zinc-blende InP, Ru diffusing interstitially, charge state +1, unpaired electrons: 3 by CCSD(T) embedded in RPA+ (remark: The search reached its limit of time before it had tried every likely hop, so a lower path is likelier than usual; The program warned of embedding_open_shell_cut) -> migration barrier (in all three dimensions) 0.63 eV
Sn3HfS3Se5 (P3m1), -1% biaxial strain in the (0001) plane by r²SCAN+rVV10 -> strain normal to the (0001) plane 0.722 %
Rb2TlBiO4 (I-4) by r²SCAN -> field gradient Vzz (Tl) 20.6 ×10²¹ V/m², field gradient's asymmetry (Tl) 0.00, field gradient Vzz (Bi) 7.09 ×10²¹ V/m², field gradient's asymmetry (Bi) 0.00, quadrupole coupling size (Bi) 72.3 MHz, highest NQR line (Bi) 12.1 MHz
HgCu$_2$GeSeS$_3$ (Cm) by r²SCAN + SOC (remark: The undoped crystal's own electrons and holes change the coefficient by 10 μV/K or more up to 10¹⁸ per cm³ at 300 K, up to 10¹⁹ at 600 K and up to 10²⁰ at 900 K, and the second set's often at heavier doping and lower temperature too. Those values, of which some even have their sign reversed, hang on the gap, and on giving electrons and holes the same relaxation time. r2SCAN usually makes a gap too narrow. HSE06 gives these bands a gap of 0.95 eV) -> undoped Seebeck coefficient (third, 300 K) -262 μV/K, undoped Seebeck coefficient (third, 600 K) -118 μV/K, undoped Seebeck coefficient (third, 900 K) -111 μV/K
Hg$_2$Zn$_4$S$_5$Se (P3m1) by r²SCAN -> hole mass (harmonic mean over directions) 0.250 m_e
Cu$_9$Ni$_3$La (C2/m) by r²SCAN -> field gradient Vzz (La) -1.89 ×10²¹ V/m², field gradient's asymmetry (La) 0.29, quadrupole coupling size (La) 9.40 MHz, highest NQR line (La) 2.00 MHz
Ga$_3$InAu$_4$Sr$_2$ (P$\bar{4}$m2) by r²SCAN -> unscreened plasma energy of free electrons 5.23 eV, least unscreened plasma energy over polarisations 3.84 eV, lowest plasmon 11.47 eV, plasmonic quality −ε1/ε2 at 633 nm 0.66, sunlight absorbed by an opaque piece 30 %, daylight through a 10 nm film 27 %
GeSbTe$_3$ (R$\bar{3}$) by HSE06 -> formation energy -0.11 eV per atom
CaLaMgAg (F-43m) by r²SCAN -> interband ε2 (0.5 eV) 88, interband ε2 (0.75 eV) 28, interband ε2 (1 eV) 20, interband ε2 (1.25 eV) 14, interband ε2 (1.5 eV) 14, interband ε2 (2 eV) 10
GaRhCoMn (F$\bar{4}$3m) by r²SCAN -> elastic constant (C11) 230 GPa, elastic constant (C12) 139 GPa, elastic constant (C44) 123 GPa
NiO (Fm$\bar{3}$m) by BEEF-vdW (remark: in its own antiferromagnetic order) -> magnetic moment 0.00 μB per atom
Pmmn Cu3Al(100) on Fm-3m CaF2(111) by r²SCAN+rVV10 (remark: this method failed a lab check: work of separation) -> work of separation 0.504 J/m²
LaCuIn (P-62m) by r²SCAN -> nearest neighbours (Cu–In) 2.80 Å, nearest neighbours (La–Cu) 3.11 Å
Al$_2$Sr$_2$BaSb$_4$ (C2/m), Mössbauer signal from 121Sb nuclei by r²SCAN+rVV10 -> mean isomer shift against InSb 0.56 mm/s
(100)-oriented FeMnS$_3$ surface (P2$_1$/m), t$_{film}$ = 11.1 Å by PBEsol -> density of states within about 0.2 eV of the Fermi level 0.551 states/eV per atom, spin polarisation near the Fermi level -14.08 %, largest spin moment on one atom 2.931 μB
(210)-oriented B2 ZnZr surface by r²SCAN -> surface energy 2.00 J/m²
BiMoTi$_4$ (C2/m) by r²SCAN -> electrons per atom (filled shells, Bi 6p) 3.7, band centre from the Fermi level (filled shells, Bi 6p) -3.93 eV
ZnSrTeO$_5$ (C2/c) by HISS -> calculated smallest direct gap 4.938 eV
PdNi$_5$ (Cmmm) by r²SCAN -> interband ε2 (3 eV) 10, interband ε2 (5 eV) 4.7
(11$\bar{2}$0)-oriented NbBi$_6$O$_{12}$ surface (R$\bar{3}$), top layer Bi, then O and O by r²SCAN -> surface energy 0.33 J/m²
Zn$_{13}$Sr (Fm$\bar{3}$c) by r²SCAN -> calculated band gap 0.00 eV
Rb3AuSi4 (Pmmn) by r²SCAN -> electrons per atom (filled shells, Rb 4p) 6.0, band centre from the valence band top (filled shells, Rb 4p) -12.18 eV, electrons per atom (filled shells, Au 5d) 9.6, band centre from the valence band top (filled shells, Au 5d) -4.54 eV, electrons per atom (filled shells, Si 3p) 3.0, band centre from the valence band top (filled shells, Si 3p) -2.37 eV
NaLiReCl6 (P-31c) by r²SCAN -> magnetic moment 0.00 μB per atom
LiAgF5 (I-4) by r²SCAN -> width of hyperbolic range 3.16 eV, mean interband ε2 from 800 to 2500 nm 0.05